{"compound": "CuIr", "space_group": "P4/mmm", "method": "PBEsol", "density [g/cm³]": 16.45, "average distance from each atom to its closest neighbor [angstrom]": 2.623, "average distance between Ir and its 12 nearest neighbours [angstrom]": 2.633, "average distance between Cu and its 12 nearest neighbours [angstrom]": 2.633}
{"compound": "BaMnO3", "space_group": "Pm-3m", "method": "r2SCAN", "density [g/cm³]": 6.73, "cohesive energy Ec [eV per atom]": 5.23, "lab value": "BaMnO3 (β, hexagonal, P63/mmc): density = 6.11 g/cm³ (X-ray density)"}